Simulation summary

VNbO4 (space group Cmm2) | r2SCAN+SOC (remark: other calculations of this phase find no net moment) | magnetic moment per formula unit: 1.91 μB
LaIrSbO6 (space group P-31c) | MS1 (remark: another spin order may be lower) | magnetic moment per formula unit: 1.00 μB
Y2Ti3MnAl4C2 (space group Fmmm) | DFT (PBEsol) (remark: not the ground state) | magnetic moment per formula unit: 1.6 μB
Ba2BiPdO6 (space group C2/m, monoclinic) | DFT (r2SCAN) | magnetic moment per formula unit: 0.00 μB
La3PdSi3 (space group C2/m) | DFT (r2SCAN) | magnetic moment per formula unit: 0.00 μB
GeReF8 (space group P4/mmm, tetragonal) | DFT (r2SCAN) | magnetic moment per formula unit: 0.00 μB
CsRbSi2Te4 (space group Fmm2) | DFT (r2SCAN) | magnetic moment per formula unit: 0.00 μB
ScAl4Ti5N10 (space group P3m1, trigonal) | DFT (r2SCAN) | magnetic moment per formula unit: 0.00 μB
K3OsN3 (space group C2/m, monoclinic) | r2SCAN+rVV10 | magnetic moment per formula unit: 0.00 μB
SbAsOS2 (space group P2_1/c, monoclinic) | DFT (r2SCAN) | magnetic moment per formula unit: 0.00 μB
Ta5Mo (space group P4/mmm, tetragonal) | DFT (r2SCAN) | magnetic moment per formula unit: 0.00 μB
CuFeHf2O6 (space group P-31m) | r2SCAN+U (remark: the magnetic order is undecided) | magnetic moment per formula unit: 5.0 μB